Computed values

## Li2CdO2 [P-3m1, #164]
r²SCAN results
volume: 10.1 Å³/atom

## GeBi2SeTe3 [R3m, #160], +3.6% biaxial strain in the (11-20) plane
r2SCAN+rVV10 results
lowest optical phonon at the zone centre (negative if imaginary): 21.79 cm⁻¹

## NaCaSiO3(OH) [P21, #4], substitutional N on the O site (NO), site 2a at 0.29 0.69 0.29
DD-RSH-CAM results
remark: further charges may be stable
transition level above valence band (+2/+1): 2.80 eV
transition level below conduction band (+2/+1): 5.97 eV
transition level above valence band (+1/0): 3.90 eV
transition level below conduction band (+1/0): 4.87 eV

## Ni3Si [Pm-3m], +3.6% shear strain between [110] and [001]
LDA results
density of states within about 0.2 eV of the Fermi level: 0.520 states/eV per atom
mean Fermi velocity: 1.555 10⁵ m/s
energy relative to the unstrained cell: 6.311 meV/atom
shear stress: 5.554 GPa